Calculated properties

## (H3O)2ZrF6 (space group C2/c)
r2SCAN+rVV10 results
unit-cell volume: 540.0 Å³
number of formula units Z: 4